Simulation summary

MnBe2BaF8 in C2/m / r²SCAN+U / magnetisation μ_0M: 0.35 T